Computed values

Formula	Symmetry	Functional	Conventional cell volume [Å³]	Number of atoms in the cell
WZn2Ga	P4/mmm	r²SCAN	57.16	4